Computed values

[PBEsol+D3] ε-gallium monotelluride, 2D sheet, 2-layer-thick film: cleaving energy = 0.3 J m⁻²
[PET-OMat-S+D3(BJ) (machine-learned potential)] orthorhombic ordered W₀.₅Mo₀.₅S₂ in Pmmn, #59, 2D sheet, 2-layer-thick film: cleaving energy = 0.5 J m⁻²